Simulation summary

AgCuCdSiSe4 (space group I-4), indium atom occupying a cadmium lattice site (InCd), in the growth that favours it most by r²SCAN with HSE06 band edges → formation energy at the VBM for charge state +1 -0.27 eV, formation energy at the VBM for charge state 0 1.00 eV, formation energy at the VBM for charge state -1 2.42 eV
La3PN5 (space group I4/mcm) by DFT-r2SCAN → resistivity–mean free path product along the worst axis 42.8 ×10⁻¹⁶ Ω m², spin polarization P of the electric current -94 %
NbFe4Rh (space group F-43m), hafnium atom occupying a niobium lattice site (HfNb), 1 in 4 by DFT-r2SCAN (remark: doubtful) → ΔE_sub -0.76 eV
NiGeSe (space group P21/c) by DFT-r2SCAN → σ_abs/V for a small spherical nanoparticle in water at λ = 400–700 nm 9.8 μm²/μm³, σ_abs/V for a small spherical nanoparticle in water at λ = 700–1350 nm 2.5 μm²/μm³
SrGaRuO5 (space group C2/c) by DFT-r2SCAN → maximum local magnetic moment 1.42 Bohr magnetons, J_s 0.00 T, ferromagnetic stabilization energy relative to the lowest competing magnetic order -128 meV per magnetic atom
Sc2MgHg (space group Fm-3m) by DFT-r2SCAN → electronic density of states N(E_F) with SO coupling 0.74 per eV per atom
AgIn8Ga2 (space group Immm) by DFT-r2SCAN → ⟨q_Bader⟩(Ag) -0.29 e, ⟨q_Bader⟩(In) 0.09 e, ⟨q_Bader⟩(Ga) -0.20 e
Bi4MnFe3O12 (space group P1) by DFT-HSE06 → computed band gap in the presence of spin-orbit coupling 2.63 eV
WAl4 (space group Cm) by DFT-r2SCAN → C46 -17.3 GPa
Hf6InPb (space group P-6m2) by SevenNet-0 (machine-learned potential) → B_0 107 GPa
NbV4W5 (space group P4/mmm) by DFT-r2SCAN → bare Drude plasma energy 7.04 eV, lowest principal unscreened plasma frequency 6.09 eV, localized surface plasmon resonance quality factor −ε_1/ε_2 at 633 nm 0.05, solar-weighted absorptance of an optically thick sample 35 %, visible light transmittance of a 10 nm film 18 %, energy width ΔE of the hyperbolic window 0.00 eV
ICl3 (space group P-1), at 1.5 GPa by mTASK → hole conductivity effective mass (directional harmonic mean) 2.007 mₑ